Calculated properties

BiB₃S₆ [No. 1] | r2SCAN shifted to the HSE06 gap + spin-orbit coupling | long-wavelength refractive index 2.92 | high-frequency dielectric constant ε∞ 8.50 | refractive index at 589 nm 3.49 | optical birefringence (λ → ∞) 0.230 | birefringence at 589 nm 0.592 | direct optical absorption onset E_onset at 1 μm⁻¹ 1.70 eV
CH₃O₃PPb [No. 148] | r2SCAN+rVV10 shifted to the HSE06 gap | long-wavelength refractive index 1.70 | high-frequency dielectric constant ε∞ 2.90 | refractive index at 589 nm 1.73 | optical birefringence (λ → ∞) 0.026 | birefringence at 589 nm 0.028 | Abbe number 37
Cs₂NaAsF₆ [No. 225] | r2SCAN shifted to the HSE06 gap | long-wavelength refractive index 1.62 | high-frequency dielectric constant ε∞ 2.63 | refractive index at 589 nm 1.64 | Abbe number 43 | direct optical absorption onset E_onset at 1 μm⁻¹ 6.10 eV | calculated E_onset − Eg 0.09 eV
MnTcO₄Cl [No. 12] | r2SCAN+U shifted to the HSE06 gap | long-wavelength refractive index 2.04 | high-frequency dielectric constant ε∞ 4.16 | refractive index at 589 nm 2.19 | optical birefringence (λ → ∞) 0.025 | birefringence at 589 nm 0.065 | direct optical absorption onset E_onset at 1 μm⁻¹ 2.42 eV
Rb₂C₂ [No. 62] | r2SCAN shifted to the HSE06 gap | long-wavelength refractive index 1.66 | high-frequency dielectric constant ε∞ 2.76 | refractive index at 589 nm 1.69 | optical birefringence (λ → ∞) 0.133 | birefringence at 589 nm 0.150 | Abbe number 29
Au2O(TeO3)2 [Pba2] | r2SCAN+rVV10 shifted to the HSE06 gap | long-wavelength refractive index 2.31 | high-frequency dielectric constant ε∞ 5.32 | refractive index at 589 nm 2.42 | optical birefringence (λ → ∞) 0.181 | birefringence at 589 nm 0.206 | direct optical absorption onset E_onset at 1 μm⁻¹ 3.21 eV
Cr₃SeI₆Br [No. 156] | r2SCAN+U+rVV10 shifted to the HSE06 gap | long-wavelength refractive index 2.64 | high-frequency dielectric constant ε∞ 6.98 | refractive index at 589 nm 3.44 | optical birefringence (λ → ∞) 0.147 | birefringence at 589 nm 0.077 | direct optical absorption onset E_onset at 1 μm⁻¹ 1.72 eV
NaLi₂VF₆ [No. 146] | r2SCAN+U shifted to the HSE06 gap | long-wavelength refractive index 1.44 | high-frequency dielectric constant ε∞ 2.07 | refractive index at 589 nm 1.45 | optical birefringence (λ → ∞) 0.007 | birefringence at 589 nm 0.008 | Abbe number 78